Simulation summary

compound, symmetry, system, functional, remark, result, experiment
Zr2CoNi9, P4/mmm, -, DFT-r2SCAN, -, energy above hull (E_hull) 71 meV per atom; crystal binding energy relative to isolated atoms 5.07 eV atom⁻¹; total density of states (TDOS) at E_F 0.74 per eV per atom; bare linear specific-heat coefficient γ_b 21.0 mJ/(mol K²); mass per unit volume 8.78 g/cm^3, -
L21 ErCu2In, -, -, DFT-r2SCAN, -, energy above hull (E_hull) 32 meV per atom; total density of states (TDOS) at E_F 0.32 per eV per atom; bare linear specific-heat coefficient γ_b 3.08 mJ/(mol K²); mass per unit volume 9.75 g/cm^3, -
Ag2ZnSnTe4, I-4, -, r2SCAN+rVV10, -, constant-volume heat capacity at 50 K 102.4 J/(mol K); constant-volume heat capacity at 100 K 159.2 J/(mol K); constant-volume heat capacity at 200 K 188.0 J/(mol K); constant-volume heat capacity at 298 K 194.4 J/(mol K); constant-volume heat capacity at 600 K 198.4 J/(mol K); constant-volume heat capacity at 1000 K 199.2 J/(mol K), -
titanium(III) sulfide (Ti2S3), P21/m, -, DFT-r2SCAN, -, energy above hull (E_hull) 23 meV per atom; crystal binding energy relative to isolated atoms 5.26 eV atom⁻¹; total density of states (TDOS) at E_F 0.28 per eV per atom; bare linear specific-heat coefficient γ_b 3.35 mJ/(mol K²); mass per unit volume 3.56 g/cm^3, Ti2S3 (hexagonal): density 3.56 g/cm³
Pd5CuAl2, Pbam, -, DFT-r2SCAN, -, energy above hull (E_hull) 25 meV per atom; crystal binding energy relative to isolated atoms 4.59 eV atom⁻¹; total density of states (TDOS) at E_F 0.27 per eV per atom; bare linear specific-heat coefficient γ_b 5.04 mJ/(mol K²); mass per unit volume 9.60 g/cm^3, -
Cs2CuI3Br, Immm, -, r2SCAN+rVV10, -, energy above hull (E_hull) 55 meV per atom; crystal binding energy relative to isolated atoms 2.78 eV atom⁻¹; total density of states (TDOS) at E_F 0.32 per eV per atom; bare linear specific-heat coefficient γ_b 5.25 mJ/(mol K²); mass per unit volume 4.72 g/cm^3; energy of formation including the spin-orbit interaction -1.124 eV atom⁻¹, -
amorphous Ge39S61, -, -, r2SCAN+rVV10, a learned potential made the glass, vibrational entropy at 300 K 3.78 k_B per atom; zero-point vibrational energy 40.3 meV per atom, -
TlFe3(SO4)2(OH)6, R-3m, -, r2SCAN+U, -, vibrational entropy S_vib at T = 50 K 39 J/(mol K); vibrational entropy S_vib at T = 100 K 117 J/(mol K); vibrational entropy S_vib at T = 200 K 278 J/(mol K); vibrational entropy S_vib at T = 298 K 416 J/(mol K); vibrational entropy S_vib at T = 600 K 741 J/(mol K); vibrational entropy S_vib at T = 1000 K 1022 J/(mol K), -
GdNi4As2, P42/mnm, "(100) surface, 7.2 Å film", PBEsol+DMFT, -, electronic specific heat coefficient C_el/T 37.492 mJ/(mol K²), -
Ru2AuAl3, P4/mmm, -, DFT-r2SCAN, -, energy above hull (E_hull) 10 meV per atom; crystal binding energy relative to isolated atoms 5.16 eV atom⁻¹; total density of states (TDOS) at E_F 0.21 per eV per atom; bare linear specific-heat coefficient γ_b 2.94 mJ/(mol K²); mass per unit volume 9.47 g/cm^3; energy of formation including the spin-orbit interaction -0.701 eV atom⁻¹, -
YCo2Si2, I4/mmm, -, DFT-r2SCAN, -, constant-volume heat capacity at 50 K 13.5 J/(mol K); constant-volume heat capacity at 100 K 49.0 J/(mol K); constant-volume heat capacity at 200 K 91.5 J/(mol K); constant-volume heat capacity at 298 K 107.5 J/(mol K); constant-volume heat capacity at 600 K 120.0 J/(mol K); constant-volume heat capacity at 1000 K 123.0 J/(mol K), -
CuO2F, C2221, -, PBEsol+DMFT, -, electronic specific heat coefficient C_el/T 2.212 mJ/(mol K²), -
Zn2OS, I-42d, -, "r2SCAN, harmonic", -, r2SCAN ratio of the top to the bottom of the first phonon gap (1 if gapless) 1.09; zero-point vibrational energy (ZPVE) from the r2SCAN meta-GGA 48.5 meV per atom; r2SCAN phonon entropy S_ph(298 K) 102.8 J/(mol K), -
copper(II) sulfide (CuS), P63mc, -, DFT-r2SCAN, -, energy above hull (E_hull) 32 meV per atom; crystal binding energy relative to isolated atoms 3.68 eV atom⁻¹; total density of states (TDOS) at E_F 0.77 per eV per atom; bare linear specific-heat coefficient γ_b 3.60 mJ/(mol K²); mass per unit volume 4.61 g/cm^3, "CuS (P63/mmc): cohesive energy 670.2 kJ/mol (298.15 K, atomisation enthalpy at 298 K); CuS (covellite, P63/mmc): density 4.76 g/cm³ (natural, 0.14% Fe, 0.11% insoluble)"
Bi2SeI, R-3m, -, r2SCAN+rVV10, -, energy above hull (E_hull) 26 meV per atom; crystal binding energy relative to isolated atoms 2.65 eV atom⁻¹; total density of states (TDOS) at E_F 0.02 per eV per atom; bare linear specific-heat coefficient γ_b 0.20 mJ/(mol K²); mass per unit volume 7.32 g/cm^3; energy of formation including the spin-orbit interaction -0.288 eV atom⁻¹, -
Co3Zn2Ge2, R-3m, -, DFT-r2SCAN, -, energy above hull (E_hull) 73 meV per atom; crystal binding energy relative to isolated atoms 3.57 eV atom⁻¹; total density of states (TDOS) at E_F 0.61 per eV per atom; bare linear specific-heat coefficient γ_b 10.15 mJ/(mol K²); mass per unit volume 8.50 g/cm^3, -